Calculated properties

Formula & Symmetry & System & Method & Result \\
\hline
Rb2Te2 & P-62m & - & r2SCAN+rVV10 & vibrational contribution to the free energy at 50 K 10 meV/atom; vibrational contribution to the free energy at 100 K -1 meV/atom; vibrational contribution to the free energy at 200 K -41 meV/atom; vibrational contribution to the free energy at 298 K -92 meV/atom; vibrational contribution to the free energy at 600 K -294 meV/atom; vibrational contribution to the free energy at 1000 K -622 meV/atom \\
CaNbO3 & Pnma & double counting: following, bands: pbesol, kelvin: 600 & PBEsol+DMFT at 600 K, paramagnetic & paramagnetic DMFT band gap 0.0 eV; DMFT mass enhancement 1.37; coefficient of the T-linear electronic heat capacity per formula unit in DMFT 7.6 mJ/(mol K²); DMFT long-time local moment along one axis in the paramagnetic state, maximum over sites 0.28 μ_B; largest equal-time local moment ⟨m_z²⟩^(1/2) from dynamical mean-field theory (DMFT) 1.50 μ_B \\